Computed values

With r2SCAN, we obtain for Ca2Rh2InSn3 (space group Cm) an energy above hull of 0.0 meV/atom, a cohesive energy of 4.10 eV/atom, a states at Fermi level of 0.39 per eV per atom, an unenhanced Sommerfeld coefficient of 7.36 mJ/(mol K²), a density of 7.07 g/cm³ and a formation energy with spin-orbit coupling of -0.691 eV/atom. Calculations on Sb3SeS3 (space group P-1) with r2SCAN+rVV10 yield an energy above hull of 97 meV/atom, a cohesive energy of 3.10 eV/atom, a states at Fermi level of 0.16 per eV per atom, an unenhanced Sommerfeld coefficient of 2.59 mJ/(mol K²), a density of 4.64 g/cm³ and a formation energy with spin-orbit coupling of -0.192 eV/atom. With r2SCAN, we obtain for Ca3Au2Ga7 (space group R-3m) an energy above hull of 106 meV/atom, a cohesive energy of 3.24 eV/atom, a states at Fermi level of 0.35 per eV per atom, an unenhanced Sommerfeld coefficient of 9.8 mJ/(mol K²), a density of 7.06 g/cm³ and a formation energy with spin-orbit coupling of -0.496 eV/atom. Calculations on La6Co13Bi (space group I4/mcm) with r2SCAN yield an energy above hull of 19 meV/atom, a cohesive energy of 4.52 eV/atom, a states at Fermi level of 0.70 per eV per atom, an unenhanced Sommerfeld coefficient of 33.2 mJ/(mol K²), a density of 7.84 g/cm³ and a formation energy with spin-orbit coupling of -0.150 eV/atom. With r2SCAN+rVV10, we obtain for CsAg2Sb (space group R-3m) an energy above hull of 123 meV/atom, a cohesive energy of 2.67 eV/atom, a states at Fermi level of 0.14 per eV per atom, an unenhanced Sommerfeld coefficient of 1.32 mJ/(mol K²), a density of 5.97 g/cm³ and a formation energy with spin-orbit coupling of -0.186 eV/atom. Calculations on HfPdAs (space group I4/mmm) with r2SCAN yield an energy above hull of 107 meV/atom, a cohesive energy of 5.28 eV/atom, a states at Fermi level of 0.36 per eV per atom, an unenhanced Sommerfeld coefficient of 2.52 mJ/(mol K²), a density of 11.65 g/cm³ and a formation energy with spin-orbit coupling of -0.829 eV/atom. With r2SCAN+rVV10, we obtain for SrPdPtBi2 (space group P2_1/m) an energy above hull of 22 meV/atom, a cohesive energy of 4.14 eV/atom, a states at Fermi level of 0.43 per eV per atom, an unenhanced Sommerfeld coefficient of 5.05 mJ/(mol K²), a density of 10.66 g/cm³ and a formation energy with spin-orbit coupling of -0.559 eV/atom. With r2SCAN+rVV10, we obtain for AcSb (space group Fm-3m) an energy above hull of 0.0 meV/atom, a cohesive energy of 4.82 eV/atom, a states at Fermi level of 0.02 per eV per atom, an unenhanced Sommerfeld coefficient of 0.10 mJ/(mol K²), a density of 7.46 g/cm³ and a formation energy with spin-orbit coupling of -1.502 eV/atom. With r2SCAN, we obtain for Ti2VSb (space group P4_2/mmc) an energy above hull of 34 meV/atom, a cohesive energy of 4.53 eV/atom, a states at Fermi level of 1.07 per eV per atom, an unenhanced Sommerfeld coefficient of 10.12 mJ/(mol K²), a density of 6.57 g/cm³ and a formation energy with spin-orbit coupling of -0.378 eV/atom. With r2SCAN, we obtain for MgZr2Zn6 (space group P6/mmm) an energy above hull of 54 meV/atom, a cohesive energy of 2.70 eV/atom, a states at Fermi level of 0.35 per eV per atom, an unenhanced Sommerfeld coefficient of 7.47 mJ/(mol K²) and a density of 6.54 g/cm³. With r2SCAN, we obtain for Zr2Pd2Au (space group Cmcm) an energy above hull of 37 meV/atom, a cohesive energy of 5.31 eV/atom, a states at Fermi level of 0.57 per eV per atom, an unenhanced Sommerfeld coefficient of 6.75 mJ/(mol K²), a density of 10.74 g/cm³ and a formation energy with spin-orbit coupling of -0.726 eV/atom. Calculations on La2IrAl3 (space group R-3m) with r2SCAN yield an energy above hull of 68 meV/atom, a cohesive energy of 4.96 eV/atom, a states at Fermi level of 0.37 per eV per atom, an unenhanced Sommerfeld coefficient of 5.16 mJ/(mol K²), a density of 7.36 g/cm³ and a formation energy with spin-orbit coupling of -0.665 eV/atom. Calculations on HfZrPd4In2 (space group P-6m2) with r2SCAN yield an energy above hull of 65 meV/atom, a cohesive energy of 4.83 eV/atom, a states at Fermi level of 0.58 per eV per atom, an unenhanced Sommerfeld coefficient of 10.88 mJ/(mol K²), a density of 10.41 g/cm³ and a formation energy with spin-orbit coupling of -0.678 eV/atom. With r2SCAN, we obtain for SrCoAuP (space group P4/nmm) an energy above hull of 61 meV/atom, a cohesive energy of 4.10 eV/atom, a states at Fermi level of 0.52 per eV per atom, an unenhanced Sommerfeld coefficient of 4.92 mJ/(mol K²), a density of 7.86 g/cm³ and a formation energy with spin-orbit coupling of -0.766 eV/atom. Calculations on La2IrAgC (space group P4/mmm) with r2SCAN yield an energy above hull of 0.0 meV/atom, a cohesive energy of 5.61 eV/atom, a states at Fermi level of 0.36 per eV per atom, an unenhanced Sommerfeld coefficient of 4.20 mJ/(mol K²), a density of 8.71 g/cm³ and a formation energy with spin-orbit coupling of -0.520 eV/atom. With r2SCAN, we obtain for La2IrSi (space group Amm2) an energy above hull of 66 meV/atom, a cohesive energy of 5.74 eV/atom, a states at Fermi level of 0.85 per eV per atom, an unenhanced Sommerfeld coefficient of 8.00 mJ/(mol K²), a density of 8.18 g/cm³ and a formation energy with spin-orbit coupling of -0.824 eV/atom. With r2SCAN, we obtain for Ti3Ni7P4 (space group C2/m) an energy above hull of 0.0 meV/atom, a cohesive energy of 5.17 eV/atom, a states at Fermi level of 0.52 per eV per atom, an unenhanced Sommerfeld coefficient of 17.1 mJ/(mol K²) and a density of 6.84 g/cm³. Calculations on Nb4C2PS (space group P-6m2) with r2SCAN yield an energy above hull of 30 meV/atom, a cohesive energy of 6.82 eV/atom, a states at Fermi level of 0.37 per eV per atom, an unenhanced Sommerfeld coefficient of 6.96 mJ/(mol K²) and a density of 6.93 g/cm³. With r2SCAN, we obtain for Ca6Pd3Au (space group P21/m) an energy above hull of 78 meV/atom, a cohesive energy of 3.40 eV/atom, a states at Fermi level of 0.53 per eV per atom, an unenhanced Sommerfeld coefficient of 12.4 mJ/(mol K²), a density of 4.57 g/cm³ and a formation energy with spin-orbit coupling of -0.574 eV/atom. Calculations on Ni2Pt2Cu3 (space group C2/m) with r2SCAN yield an energy above hull of 46 meV/atom, a cohesive energy of 4.71 eV/atom, a states at Fermi level of 0.66 per eV per atom, an unenhanced Sommerfeld coefficient of 10.85 mJ/(mol K²), a density of 13.32 g/cm³ and a formation energy with spin-orbit coupling of -0.084 eV/atom. With r2SCAN, we obtain for TaNiCuAl (space group F-43m) an energy above hull of 85 meV/atom, a cohesive energy of 5.31 eV/atom, a states at Fermi level of 0.43 per eV per atom, an unenhanced Sommerfeld coefficient of 4.08 mJ/(mol K²), a density of 10.21 g/cm³ and a formation energy with spin-orbit coupling of -0.283 eV/atom. With r2SCAN, we obtain for NiPd2Pt (space group C2/m) an energy above hull of 47 meV/atom, a cohesive energy of 4.66 eV/atom, a states at Fermi level of 0.87 per eV per atom, an unenhanced Sommerfeld coefficient of 8.24 mJ/(mol K²), a density of 13.68 g/cm³ and a formation energy with spin-orbit coupling of -0.022 eV/atom. With r2SCAN, we obtain for MnAu8Al2 (space group P-1) an energy above hull of 25 meV/atom, a cohesive energy of 3.68 eV/atom, a states at Fermi level of 0.26 per eV per atom, an unenhanced Sommerfeld coefficient of 6.7 mJ/(mol K²), a density of 14.68 g/cm³ and a formation energy with spin-orbit coupling of -0.253 eV/atom. With r2SCAN, we obtain for Sc5Pd6Al (space group Immm) an energy above hull of 24 meV/atom, a cohesive energy of 4.93 eV/atom, a states at Fermi level of 0.55 per eV per atom, an unenhanced Sommerfeld coefficient of 15.6 mJ/(mol K²) and a density of 7.15 g/cm³. With r2SCAN, we obtain for YRuGa (space group Pnma) an energy above hull of 0.0 meV/atom, a cohesive energy of 5.03 eV/atom, a states at Fermi level of 0.71 per eV per atom, an unenhanced Sommerfeld coefficient of 4.98 mJ/(mol K²) and a density of 7.58 g/cm³. Calculations on CuMnIn2Te4 (space group I-42m) with r2SCAN+rVV10 yield an energy above hull of 104 meV/atom, a cohesive energy of 3.18 eV/atom, a states at Fermi level of 0.41 per eV per atom, an unenhanced Sommerfeld coefficient of 7.76 mJ/(mol K²), a density of 5.57 g/cm³ and a formation energy with spin-orbit coupling of -0.307 eV/atom. With r2SCAN, we obtain for Y2Cu3AuAl4 (space group P-4m2) an energy above hull of 57 meV/atom, a cohesive energy of 4.30 eV/atom, a states at Fermi level of 0.43 per eV per atom, an unenhanced Sommerfeld coefficient of 10.1 mJ/(mol K²), a density of 6.34 g/cm³ and a formation energy with spin-orbit coupling of -0.541 eV/atom. Calculations on Y5Ga2Bi (space group I4/mcm) with r2SCAN yield an energy above hull of 5 meV/atom, a cohesive energy of 4.28 eV/atom, a states at Fermi level of 0.71 per eV per atom, an unenhanced Sommerfeld coefficient of 13.44 mJ/(mol K²), a density of 6.07 g/cm³ and a formation energy with spin-orbit coupling of -0.698 eV/atom. With r2SCAN, we obtain for La2AgGa7 (space group P-4m2) an energy above hull of 0.0 meV/atom, a cohesive energy of 3.63 eV/atom, a states at Fermi level of 0.18 per eV per atom, an unenhanced Sommerfeld coefficient of 4.1 mJ/(mol K²) and a density of 7.11 g/cm³. Calculations on FeIr3Al4 (space group P4/mmm) with r2SCAN yield an energy above hull of 26 meV/atom, a cohesive energy of 5.89 eV/atom, a states at Fermi level of 0.21 per eV per atom, an unenhanced Sommerfeld coefficient of 3.92 mJ/(mol K²), a density of 11.91 g/cm³ and a formation energy with spin-orbit coupling of -0.824 eV/atom. With r2SCAN, we obtain for NdPdScSe3 (space group P21/m) an energy above hull of 31 meV/atom, a states at Fermi level of 0.08 per eV per atom, an unenhanced Sommerfeld coefficient of 1.08 mJ/(mol K²) and a density of 6.65 g/cm³. With r2SCAN, we obtain for La2RuRh3Ge4 (space group P-4m2) an energy above hull of 0.0 meV/atom, a cohesive energy of 5.52 eV/atom, a states at Fermi level of 0.38 per eV per atom, an unenhanced Sommerfeld coefficient of 8.9 mJ/(mol K²) and a density of 8.69 g/cm³.